* wurtzite cadmium(II) selenide: PBEsol cell volume (Z = 2) 112.5 Å³
* rhombohedral AlZnPdBa (space group No. 160): PBEsol cell volume (hexagonal axes) 288.1 Å³, number of atoms in the cell 12
* tetragonal ZrSiO4 (zirconium(IV) silicate) (space group No. 141): r2SCAN cell volume (24 atoms) 263.0 Å³
* cubic MoGe (space group No. 198): PBEsol cell volume 120.8 Å³, number of formula units Z 4, volume per atom 15.10 Å³